First-principles data

Within DFT-r2SCAN, Cu3P [P6322] is found to have a N(E) within ~0.2 eV of E_F of 0.329 states/eV per atom.
Within OFR2, MoSiB4 [P6/mmm] (using the MoAlB4 cell parameters) is found to have a N(E) within ~0.2 eV of E_F of 0.480 states/eV per atom.
CaMgSi (calcium magnesium silicide) [P63mc] was studied in DFT-r2SCAN, where its N(E) within ~0.2 eV of E_F equals 0.044 states/eV per atom.
AuSnBi [R-3m] was studied in BEEF-vdW, where its N(E) within ~0.2 eV of E_F equals 0.403 states/eV per atom and its ΔE relative to I4mm equals 21.87 meV per atom.
Hf2ZrRh [P4/mmm] (+1.6% uniaxial deformation along [110]) was studied in HSEsol+SOC, where its N(E) within ~0.2 eV of E_F equals 0.686 states/eV per atom, its mean magnitude of the group velocity on the Fermi surface equals 4.072 10⁵ m/s, its energy relative to the unstrained structure equals 2.526 meV per atom and its longitudinal stress in uniaxial tension (+) or compression (−) equals 2.557 GPa.
Within r²SCAN+D3(BJ), PtNb2Se6 [C2/m] (+1.6% biaxial strain parallel to (010), zero out-of-plane strain) is found to have a N(E) within ~0.2 eV of E_F of 0.173 states/eV per atom, an energy relative to the unstrained structure of 3.551 meV per atom and a mean biaxial stress (tension positive) of 1.706 GPa.
TaRuNiCu [Pmmm] ((001) in-plane biaxial strain of -0.8%) was studied in DFT-HSE06, where its N(E) within ~0.2 eV of E_F equals 0.124 states/eV per atom, its energy relative to the unstrained structure equals 2.407 meV per atom and its mean biaxial stress (tension positive) equals -3.728 GPa.
Within DFT-HSE06, CuSnSb2 [I-42d] ((001) in-plane biaxial strain of +1.5%) is found to have a N(E) within ~0.2 eV of E_F of 0.449 states/eV per atom.
The (001) surface of YZn2Ge2 [Cmcm] (4.0 Å film) was studied in DFT-r2SCAN (remark: doubtful), where its N(E) within ~0.2 eV of E_F equals 0.346 states/eV per atom.
Within rVV10, ZnCu3O4 [Pmm2] is found to have a N(E) within ~0.2 eV of E_F of 0.485 states/eV per atom, a spin polarization near the Fermi level of 3.85 % and a largest on-site spin moment of 0.112 μB.
NaLaPb2O6 [P4/mmm] was studied in WC, where its N(E) within ~0.2 eV of E_F equals 0.208 states/eV per atom.
Within DFT (LDA), Fe2SnGe [P4/mmm] is found to have a N(E) within ~0.2 eV of E_F of 0.623 states/eV per atom, a VRH shear modulus G of 58.24 GPa, an isotropic Young's modulus in the Voigt–Reuss–Hill (VRH) scheme of 158.9 GPa, a C11 of 269.2 GPa, a C12 of 182.2 GPa and a C13 of 134.0 GPa.
P2SSe2 [R-3m] (using the As2SSe2 cell parameters) was studied in N12, where its N(E) within ~0.2 eV of E_F equals 0.153 states/eV per atom.
Within DFT-r2SCAN, Al5SiTe4 [I4/m] (using the Sc5SiTe4 cell parameters) is found to have a N(E) within ~0.2 eV of E_F of 0.283 states/eV per atom.
Within mBEEF, Ir2InB [Cmcm] (+1% uniaxial deformation along [010]) (remark: doubtful: the average over energy may be far from the value at the Fermi level itself, and can even change the other way) is found to have a N(E) within ~0.2 eV of E_F of 0.306 states/eV per atom.
Ca4Ni4Al [C2/m] ((010) in-plane biaxial strain of +1.5%) was studied in mBEEF (remark: doubtful), where its N(E) within ~0.2 eV of E_F equals 0.506 states/eV per atom.
CuZnAs [Cmcm] was studied in DFT-HSE06, where its N(E) within ~0.2 eV of E_F equals 0.250 states/eV per atom.
Within DFT-PBEsol, MgMnPt4Au2N2 [I4/mmm] (using the MgMnNi4Au2N2 cell parameters) is found to have a N(E) within ~0.2 eV of E_F of 0.431 states/eV per atom, a spin polarization near the Fermi level of -24.10 % and a largest on-site spin moment of 2.535 μB.
CuGaSn [F-43m] was studied in N12, where its N(E) within ~0.2 eV of E_F equals 0.361 states/eV per atom and its mean magnitude of the group velocity on the Fermi surface equals 11.92 10⁵ m/s.
Within OFR2, NaLiVF6 [P312] is found to have a N(E) within ~0.2 eV of E_F of 0.849 states/eV per atom, a spin polarization near the Fermi level of 100 % and a largest on-site spin moment of 0.986 μB.
BaHfBi2 [R-3m] ((0001) in-plane biaxial strain of -2%) was studied in DFT-HSE06, where its N(E) within ~0.2 eV of E_F equals 0.178 states/eV per atom, its mean magnitude of the group velocity on the Fermi surface equals 6.390 10⁵ m/s, its energy relative to the unstrained structure equals 6.517 meV per atom and its mean biaxial stress (tension positive) equals -1.558 GPa.
Within r²SCAN-L, Sc2OS [R-3m] is found to have a N(E) within ~0.2 eV of E_F of 0.217 states/eV per atom and a mean magnitude of the group velocity on the Fermi surface of 2.552 10⁵ m/s.
Co7Cu [Fm-3m] was studied in DFT (LDA), where its N(E) within ~0.2 eV of E_F equals 1.214 states/eV per atom, its spin polarization near the Fermi level equals -59.39 % and its largest on-site spin moment equals 1.534 μB.
K2VBr6(001) [C2/m] (thickness t = 11.8 Å) was studied in DFT-PBEsol, where its N(E) within ~0.2 eV of E_F equals 0.708 states/eV per atom, its spin polarization near the Fermi level equals 100 % and its largest on-site spin moment equals 1.051 μB.